Computed values

Calculations on LaB2C2 in I4/mcm with DFT-r2SCAN yield a distance to the convex hull of 0.0 meV per atom, a cohesive energy of 6.83 eV per atom, a total DOS at the Fermi energy of 0.16 per eV per atom, a bare Sommerfeld coefficient of 1.85 mJ/(mol K²) and a crystallographic density Dx of 5.27 g/cm³.

Calculations on TaTi2Si5Ge in P1 with PBEsol+DMFT yield a γel of 6.876 mJ/(mol K²).

With DFT-r2SCAN, we obtain for Nb8Ta3 in C2/m a distance to the convex hull of 3 meV per atom, a cohesive energy of 6.85 eV per atom, a total DOS at the Fermi energy of 1.35 per eV per atom, a bare Sommerfeld coefficient of 35.0 mJ/(mol K²), a crystallographic density Dx of 10.77 g/cm³ and an energy of formation including the spin-orbit interaction of -0.003 eV per atom.

With PBEsol+DMFT, we obtain for Hf4Zr2TiCrN4 in Imm2 a γel of 33.62 mJ/(mol K²).

Calculations on TlPr3 in Pm-3m with DFT-r2SCAN yield a distance to the convex hull of 7 meV per atom, a total DOS at the Fermi energy of 1.01 per eV per atom, a bare Sommerfeld coefficient of 9.56 mJ/(mol K²), a crystallographic density Dx of 8.19 g/cm³, a total mag. moment w/o 4f contribution of 1.11 μB per formula unit and an energy of formation including the spin-orbit interaction of -0.308 eV per atom.

With r2SCAN+rVV10, we obtain for SnMgBa2S5 in Cmc21 a vibrational entropy at 50 K of 40.5 J/(mol K), a vibrational entropy at 100 K of 111.6 J/(mol K), a vibrational entropy at 200 K of 226.8 J/(mol K), a vibrational entropy at 298 K of 306.9 J/(mol K), a vibrational entropy at 600 K of 457.2 J/(mol K) and a vibrational entropy at 1000 K of 570.6 J/(mol K).

Calculations on GaCd2AgSe4 in I-42m with r2SCAN+rVV10 yield a heat capacity at 50 K and constant volume of 85.6 J/(mol K), a heat capacity at 100 K and constant volume of 144.8 J/(mol K), a heat capacity at 200 K and constant volume of 181.6 J/(mol K), a heat capacity at 298 K and constant volume of 191.2 J/(mol K), a heat capacity at 600 K and constant volume of 197.6 J/(mol K) and a heat capacity at 1000 K and constant volume of 198.4 J/(mol K).

With PBEsol+DMFT, we obtain for Ru5Ge in P2/m (+1% [010] uniaxial strain) a γel of 18.126 mJ/(mol K²).